Computed values

CoRh6Zn [C2/m] by DFT (r2SCAN) -> d ln μ/d ln V of the magnetic moment μ 0.98, bulk modulus of elasticity 242 GPa
CoZnAs [P4/nmm] by DFT (r2SCAN) -> d ln μ/d ln V of the magnetic moment μ 2.68, bulk modulus of elasticity 120 GPa